Simulation summary

Compound	Symmetry	Method	Result
Ti₃TaZn₂C₂	#156	PBEsol	volume of the unit cell 108.5 Å³; number of formula units Z 1
bismuth(III) selenide (Bi₂Se₃)	#164	MACE-MPA-0+D3(BJ) (machine-learned potential)	volume of the unit cell (Z = 1) 144.0 Å³; volume per atom 28.80 Å³
zirconium nitride bromide (ZrNBr)	#166	vdW-DF3-opt2	volume of the unit cell (hexagonal axes, Z = 6) 335.2 Å³; volume per atom 18.62 Å³
Cs2KYCl6	Fm-3m	r2SCAN+rVV10	volume of the unit cell 1357 Å³; number of atoms in the cell 40
Ba₂OTe	#129	r2SCAN	volume of the unit cell 258.8 Å³; number of atoms in the cell 8; volume per atom 32.35 Å³
Ba₂ZrTiO₆	#99	rSCAN	volume of the unit cell 139.1 Å³; number of formula units Z 1
NaLiBi2O6	R32	PBEsol	volume of the unit cell (hexagonal axes) 381.3 Å³; number of atoms in the cell 30; volume per atom 12.71 Å³
TiPdPb	#216	LDA	volume of the unit cell (12 atoms) 234.8 Å³; volume per atom 19.56 Å³
GaInY₂N₄	#123	PET-MAD-S 1.6 (machine-learned potential)	volume of the unit cell 105.5 Å³; number of formula units Z 1
BiMg2VO6	Cmcm	r2SCAN	volume of the unit cell (Z = 4) 530.4 Å³
Pb₂CGe	#160	PET-OMAD-S (machine-learned potential)	volume of the unit cell (hexagonal axes) 295.0 Å³; number of atoms in the cell 12
Mg₃Sc₄Rh	#123	PBEsol	volume of the unit cell (8 atoms) 169.1 Å³
B19 MoIr	-	PET-OMAD-S (machine-learned potential)	volume of the unit cell (Z = 2) 58.10 Å³
ZnCN2	R-3m	vdW-DF2	volume of the unit cell (hexagonal axes, Z = 3) 139.0 Å³
SrAg₅In	#119	SevenNet-l3i5 (machine-learned potential)	volume of the unit cell 304.0 Å³; number of atoms in the cell 14
La₄AgMnO₈	#65	PBE+U	volume of the unit cell (Z = 2) 422.2 Å³; volume per atom 15.08 Å³
Hf₂TiRh₃	#123	LDA	volume of the unit cell 93.54 Å³; number of atoms in the cell 6; volume per atom 15.59 Å³
BaTaS₃	#194	PBEsol	volume of the unit cell 224.4 Å³; number of atoms in the cell 10; volume per atom 22.44 Å³
SnTiSe4	P-42c	LDA	volume of the unit cell (12 atoms) 318.7 Å³
Mo₂Ti₂CN₃	#160	r2SCAN	volume of the unit cell (hexagonal axes, 24 atoms) 238.3 Å³; volume per atom 9.929 Å³
Ti₅NbC₂N₄	#38	r2SCAN	volume of the unit cell (24 atoms) 259.3 Å³
BaSrAl₄Te₄Se₄	#21	HSE06	volume of the unit cell 890.5 Å³; number of formula units Z 2; volume per atom 31.80 Å³
ordered Hf₀.₅Zr₀.₅Ge₀.₅Si₀.₅S₄	#82	PBE	volume of the unit cell 462.8 Å³; number of atoms in the cell 24; volume per atom 19.28 Å³
CdZnS₂	#26	PBEsol	volume of the unit cell 174.4 Å³; number of formula units Z 2
Y₂NiO₄	#139	PBEsol	volume of the unit cell (Z = 2) 161.8 Å³
bismuth iodide (BiI₃)	#176	PBE	volume of the unit cell 465.4 Å³; number of atoms in the cell 8
Cs₂Cu₂CrTe₄	#12	PET-OMat-S (machine-learned potential)	volume of the unit cell (18 atoms) 553.7 Å³
MgCrIn₄Se₈	#160	PBEsol	volume of the unit cell (hexagonal axes) 1057 Å³; number of atoms in the cell 42
TiTa₂C₃	#164	r2SCAN	volume of the unit cell (Z = 1) 65.09 Å³; volume per atom 10.85 Å³
Ca₂IrZn₆	#164	MACE-MPA-0 (machine-learned potential)	volume of the unit cell 165.8 Å³; number of formula units Z 1; volume per atom 18.43 Å³
ordered Cd₀.₆Hg₀.₄Se₀.₆Te₀.₂S₀.₂	#8	PBEsol	volume of the unit cell (20 atoms) 578.0 Å³
FeSb₂O₆	#136	r2SCAN	volume of the unit cell 206.6 Å³; number of atoms in the cell 18